Computed values

We ran DFT (r2SCAN) on Hf3ZrNi2 (#63) and found that its volume of the conventional unit cell is 428.6 Å³ and its number of atoms in the cell is 24.

We ran DFT (r2SCAN) on KLu2CuS4 (#63) and found that its volume of the conventional unit cell (32 atoms) is 692.8 Å³ and its volume per atom is 21.65 Å³.

We ran r2SCAN+rVV10 on AgCuZnGeSe4 (#82) and found that its volume of the conventional unit cell is 366.9 Å³ and its number of atoms in the cell is 16.

We ran DFT (r2SCAN) on Pt3P3S3Cl (#9) and found that its volume of the conventional unit cell is 836.0 Å³ and its number of formula units Z is 4.

When Mg3ZnO4 (#215) is calculated with rigid-ion Morse (force field), the volume of the conventional unit cell is 96.02 Å³ and the number of formula units Z is 1.

When TiW3Si2 (#99) is calculated with DFT (r2SCAN), the volume of the conventional unit cell is 88.26 Å³, the number of formula units Z is 1 and the volume per atom is 14.71 Å³.

We ran DFT (r2SCAN) on Ba3YbRuIrO9 (#186) and found that its volume of the conventional unit cell (Z = 2) is 430.2 Å³.

We ran LAK on chalcopyrite CdGeAs2 and found that its volume of the conventional unit cell (16 atoms) is 428.3 Å³.

When Hg2Mo5O16 (#13) is calculated with DFT (r2SCAN), the volume of the conventional unit cell is 682.2 Å³ and the number of atoms in the cell is 46.

When PtHfTe4 (#11) is calculated with vdW-DF3-opt2, the volume of the conventional unit cell is 334.2 Å³, the number of formula units Z is 2 and the volume per atom is 27.85 Å³.

We ran hybrid DFT (HSE06) on ZrTaNbN (#129) and found that its volume of the conventional unit cell is 122.1 Å³ and its number of atoms in the cell is 8.

When InGaNAs (#156) is calculated with DFT-PBEsol, the volume of the conventional unit cell (Z = 1) is 75.22 Å³ and the volume per atom is 18.80 Å³.

When Bi6TeO12 (#12) is calculated with DFT (r2SCAN), the volume of the conventional unit cell is 722.0 Å³ and the number of formula units Z is 2.

We ran optPBE-vdW on Ca2Zn5Al2 (#123) and found that its volume of the conventional unit cell is 185.9 Å³ and its number of atoms in the cell is 9.

We ran BLYP on MgNb2Si2 (P4/mbm) and found that its volume of the conventional unit cell (Z = 2) is 168.1 Å³ and its volume per atom is 16.81 Å³.

When Pt3AuZn2 (#123) is calculated with r2SCAN+SOC, the volume of the conventional unit cell is 89.08 Å³ and the number of formula units Z is 1.

We ran DFT-PBEsol on Hf4Zr2TiIrSi8 (#6) and found that its volume of the conventional unit cell is 258.4 Å³ and its number of atoms in the cell is 16.

When MgZnS2 (#115) is calculated with DFT-PBEsol, the volume of the conventional unit cell is 83.42 Å³ and the number of formula units Z is 1.

We ran DFT-PBEsol on B8 AlAs and found that its volume of the conventional unit cell is 72.01 Å³ and its number of atoms in the cell is 4.

When Sr3Rh2 (Cmmm) is calculated with DFT (r2SCAN), the volume of the conventional unit cell is 324.5 Å³ and the number of atoms in the cell is 10.

We ran r2SCAN+D3(BJ) on In8TeS3Se4 (#156) and found that its volume of the conventional unit cell is 466.5 Å³, its number of atoms in the cell is 16 and its volume per atom is 29.15 Å³.

We ran PET-OMat-S (machine-learned potential) on In5GaAl2Sb8 (#8) (remark: doubtful: it relaxed to a cell whose proportions differ from the given one's by over 8%) and found that its volume of the conventional unit cell is 856.4 Å³ and its number of formula units Z is 2.

We ran DFT (r2SCAN) on KSi2O3N (#182) and found that its volume of the conventional unit cell is 192.9 Å³ and its number of formula units Z is 2.

We ran DFT (r2SCAN) on PbGe2SeTe2 (#156) and found that its volume of the conventional unit cell is 171.5 Å³, its number of atoms in the cell is 6 and its volume per atom is 28.58 Å³.